r2SCAN meta-GGA predicts that TlAlCl4 in I41/a has a volume of the conventional unit cell of 708.5 Å³ and a number of formula units Z of 4. revPBE+D3 gives fcc Rh a volume of the conventional unit cell of 53.84 Å³ and a number of atoms in the cell of 4. r2SCAN meta-GGA gives MgAl2O4 in P3m1 a volume of the conventional unit cell (Z = 6) of 395.2 Å³ and a volume per atom of 9.410 Å³. DFT-LDA predicts that Pb3O4 in P21/c has a volume of the conventional unit cell of 243.4 Å³ and a number of atoms in the cell of 14. r²SCAN+rVV10 predicts that CsSbZn in P6_3/mmc, hexagonal has a volume of the conventional unit cell (6 atoms) of 213.9 Å³ and a volume per atom of 35.65 Å³. r2SCAN meta-GGA predicts that SrNb2O5 in P2/m has a volume of the conventional unit cell of 845.4 Å³ and a number of atoms in the cell of 64. r2SCAN meta-GGA predicts that Au7In2Pt in Amm2, orthorhombic has a volume of the conventional unit cell of 357.6 Å³ and a number of formula units Z of 2. PET-MAD-S 1.6 (machine-learned potential) gives α-GaN a volume of the conventional unit cell of 45.48 Å³ and a number of formula units Z of 2. DFT-LDA gives defect chalcopyrite In2Te4Zn a volume of the conventional unit cell (14 atoms) of 437.7 Å³. r2SCAN meta-GGA predicts that Cs2H6NaTl in Fm-3m, cubic has a volume of the conventional unit cell of 708.4 Å³ and a number of atoms in the cell of 40. r²SCAN+U+rVV10 gives Cl6Cs2CuMn in P4/nmm, tetragonal a volume of the conventional unit cell of 511.0 Å³ and a number of atoms in the cell of 20. DFT (PBE) gives Ge5P8Si in Pm, monoclinic a volume of the conventional unit cell of 325.8 Å³ and a number of atoms in the cell of 14.